Calculated properties

We ran DFT-HSE06 on F1 Hf1 N1 (space group P4/nmm, No. 129) and found that its calculated least direct gap is 4.33 eV and its density is 9.71 g/cm³.
In the lab, O3 Pb1 Rb2 (Pnma) shows a density of 5.69 g/cm³ (directly measured, not X-ray density). We ran DFT-HSE06 on O3 Pb1 Rb2 (space group Cmc21, No. 36) and found that its calculated least direct gap is 2.77 eV, its density is 5.74 g/cm³ and its energy above competing phases is -45 meV/atom.
When F1 In1 O1 (space group Fddd, No. 70) is calculated with DFT-HSE06, the calculated least direct gap is 3.65 eV.
When C2 Mg1 N2 (space group P-43m, No. 215) is calculated with DFT-HSE06, the calculated least direct gap is 8.20 eV.
When alpha-YSF (space group P4/nmm) is calculated with DFT-HSE06, the calculated least direct gap is 2.28 eV.
We ran DFT-HSE06 on F6 Mg1 Si1 (space group Fm-3m, No. 225) and found that its calculated least direct gap is 10.02 eV.
When I1 O1 Y1 (space group P4/nmm, No. 129) is calculated with DFT-HSE06, the calculated least direct gap is 4.71 eV.
We ran DFT-HSE06 on Be1 Br1 I1 (space group Cmmm, No. 65) and found that its calculated least direct gap is 5.05 eV.
We ran DFT-HSE06 on Cu3 Na1 O2 (space group Ibam, No. 72) and found that its calculated least direct gap is 2.31 eV.
When Bi1 Co1 O3 (space group Pnma, No. 62) is calculated with r2SCAN+U, the calculated least direct gap is 1.12 eV.
When CsPbF3 (space group R3c) is calculated with DFT-HSE06, the calculated least direct gap is 4.77 eV.
We ran DFT-HSE06 on Li1 Na1 Te1 (space group F-43m, No. 216) and found that its calculated least direct gap is 3.35 eV.
When AgMoF8 (space group P31c) is calculated with r2SCAN+U, the calculated least direct gap is 0.87 eV.
Measurements on Li2B4O7 (I41cd) find an optical gap of 7.3 eV (absorption edge). We ran DFT-HSE06 on Li2B4O7 (space group P-1) and found that its calculated least direct gap is 7.47 eV.
As measured, Y2O3 (Ia-3) has a band gap of 5.8 eV. When Y2O3 (space group R-3c) is calculated with DFT-HSE06, the calculated least direct gap is 6.16 eV.
We ran r2SCAN+rVV10 on Rb2 Se3 (space group Cmc21, No. 36) and found that its calculated least direct gap is 1.08 eV.